Calculated properties

When the oxygen vacancy (VO) in natrotantite (Na₂Ta₄O₁₁) (site 36f at 0.03 0.28 0.53) is calculated with r2SCAN with HSE06 band edges (remark: further charges may be stable), the transition level above valence band (+2/+1) is 4.12 eV, the transition level below conduction band (+2/+1) is 0.89 eV, the transition level above valence band (+1/0) is 4.38 eV and the transition level below conduction band (+1/0) is 0.64 eV.
When Sr₂RhAs in P2₁/m is calculated with r2SCAN+rVV10, the electrons per atom (filled shells, Rh 4d) is 8.9, the band centre from the Fermi level (filled shells, Rh 4d) is -1.90 eV, the electrons per atom (filled shells, As 4s) is 1.7, the band centre from the Fermi level (filled shells, As 4s) is -11.03 eV, the electrons per atom (filled shells, As 4p) is 4.4 and the band centre from the Fermi level (filled shells, As 4p) is -3.03 eV.